Calculated properties

Compound; Space group; Functional; Result
pyrochlore Ta2Sn2O7; -; PBE+D3; "volume of the unit cell 1212 Å³; number of formula units Z 8"
MnMgB4; No. 55; r²SCAN; "volume of the unit cell (24 atoms) 208.6 Å³; volume per atom 8.690 Å³"
Pt10WCr; No. 139; r²SCAN; "volume of the unit cell 362.2 Å³; number of formula units Z 2"
AlGa3Sm4Sr4O16; No. 99; rev-vdW-DF2; "volume of the unit cell 376.6 Å³; number of formula units Z 1"
Ba3SrBi2S; Immm; HSE06; "volume of the unit cell 595.5 Å³; number of formula units Z 2"
3R-MoSSe; R3m; PET-OMat-S+D3(BJ) (machine-learned potential); volume of the unit cell (hexagonal axes, 9 atoms) 166.4 Å³
B2 cobalt aluminide; -; EAM (force field); volume of the unit cell (Z = 1) 26.15 Å³
selenium; No. 55; PBE+D3(BJ); "volume of the unit cell 88.14 Å³; number of atoms in the cell 4"